MnTiO3-II; r2SCAN+U, with HSE06's ε∞; highest zone-centre vibrational frequency including the LO shift: 788 cm^-1; refractive index for light polarised along the slowest principal axis: 2.33